Simulation summary

1. LaSi2NbO8 [I-4m2, No. 119], neutral Si vacancy (V(Si)) (site 1 of 2), cell size N_atoms = 36: PBE net magnetic moment of the simulation cell (spin only) 4 μB, maximum spin magnetic moment on a single atom 0.623 μB